First-principles data

| compound | symmetry | theory | magnetic moment per formula unit [μB] |
|---|---|---|---|
| ZrYN2 | P4/nmm | DFT (r2SCAN) | 0.00 |
| FeCo3 | Pm-3m | DFT (PBE) | 7.49 |
| B2 GaRu | - | B3LYP | 0.00 |
| TaSc4N5 | Immm | r2SCAN+rVV10 | 0.00 |